r2SCAN predicts that OsMn<sub>3</sub> (space group P4/mmm) has a total spin moment per formula unit of 3.86 μB. HSE03 predicts that CaLaMn4Ge4 (space group P4/mmm) (remark: another spin order may be lower) has a net magnetic moment of 16.53 μB/formula unit. r2SCAN predicts that Ag1 F6 Si1 (space group P-1, #2) has a net magnetic moment of 1.00 μB/formula unit. vdW-DF2 predicts that hexagonal yttrium manganate (space group P6<sub>3</sub>cm) (remark: in its own antiferromagnetic order) has a magnetic moment of 0.00 μB per formula unit. LDA gives VCrFe (space group P4/nmm) (remark: other calculations of this phase find no net moment) a magnetic moment of 1.13 μB/formula unit. r²SCAN+U predicts that Ca5CoO6 (space group C2/m) has a net magnetic moment per f.u. of 3.0 μ_B. HSE06 gives CuMn<sub>3</sub> (space group Pm-3m) (remark: doubtful: the run may have ended in a false, metastable or unconverged electronic or spin state; other calculations of this phase find no net moment) a magnetic moment per formula unit of 4.19 μB. r2SCAN gives Cr3Co6NiH10 (space group C2/m) a total magnetic moment of 0.00 μB per formula unit. r2SCAN gives Pt<sub>5</sub>CrP (space group P4/mmm) a total spin moment per formula unit of 3.43 μB. r²SCAN+rVV10 gives thorium ditelluride (space group Immm) a net magnetic moment of 0.00 μB per formula unit. HSE06 predicts that Na<sub>3</sub>BrCl<sub>2</sub> (space group P-3m1) has a magnetic moment per formula unit of 0.00 μB. r2SCAN gives ScVC2 (space group R-3m) a total spin moment of 0.00 μB per formula unit. PBE+U gives NiTl<sub>3</sub>F<sub>6</sub> (space group Fm-3m) (remark: another spin order may be lower) a total spin moment of 1.1 μB per formula unit. r²SCAN+U gives VLiO<sub>2</sub> (space group C2/m) a magnetic moment of 0.00 μB/formula unit. r2SCAN gives Mn<sub>3</sub>ZrLi<sub>2</sub>O<sub>8</sub> (space group Cc) a magnetic moment of 0.00 μB/formula unit. r²SCAN+U gives Cu<sub>2</sub>Ba<sub>4</sub>O<sub>7</sub> (space group C2/m) a total magnetic moment per formula unit of 0.00 μB.